DFT results

Task: estimate the r2SCAN meta-GGA result for Ga4Al3P3Sb4 (R3m).
Answer: unit cell volume (hexagonal axes, Z = 3) 1061 Å³ and volume per atom 25.27 Å³

Task: estimate the DFT (PBEsol) result for Y6AlCr2N3 (C2/m) (remark: not the ground state).
Answer: unit cell volume 462.3 Å³, number of formula units Z 2 and volume per atom 19.26 Å³

Task: estimate the r2SCAN meta-GGA result for TlAgSe (P21/m).
Answer: unit cell volume (6 atoms) 155.1 Å³

Task: estimate the DFT (PBEsol) result for MgCdZn4Se6 (P3m1).
Answer: unit cell volume (12 atoms) 287.4 Å³ and volume per atom 23.95 Å³

Task: estimate the HSE06+D3(BJ) result for Hf3S4Te2 (P3m1).
Answer: unit cell volume (9 atoms) 211.2 Å³ and volume per atom 23.47 Å³

Q: What does DFT (PBE) give for calcium antimonide (P-3m1) (remark: doubtful: it relaxed to a cell whose proportions differ from the given one's by over 8%)?
A: The unit cell volume (5 atoms) is 170.4 Å³.

Task: estimate the PET-OMAD-S (machine-learned potential) result for Au2Nb3S6Te (P-62m).
Answer: unit cell volume (12 atoms) 223.6 Å³

Q: What does DFT-LDA give for ordered Sb2S1.5Se1.5 (Pm)?
A: The unit cell volume is 495.0 Å³ and the number of atoms in the cell is 20.